## Zr3Ru4In [R-3m, No. 166]
r²SCAN results
reflectance (450 nm): 54 %
reflectance (550 nm): 52 %
reflectance (633 nm): 48 %
reflectance (650 nm): 47 %

## Sr2InAlS5(100) surface [Cmc21, No. 36], terminated by Sr2InAlS5 over Sr2InAlS5
r²SCAN results
surface energy: 0.79 J/m2

## TaNbPd4 [Cmmm], +2% biaxial strain in the (001) plane
r²SCAN results
density of states within about 0.2 eV of the Fermi level: 0.550 states/eV per atom
energy relative to the unstrained cell: 15.55 meV/atom
mean in-plane stress, positive in tension: 7.492 GPa

## InSbS3 [Pnma, No. 62], indium self-interstitial, in the growth limit that most favours this defect
r2SCAN+rVV10 with HSE06 band edges results
remark: further charges may be stable
formation energy with Fermi level at valence band top (charge +3): -2.26 eV
formation energy with Fermi level at valence band top (charge +2): -0.76 eV
formation energy with Fermi level at valence band top (charge +1): 0.51 eV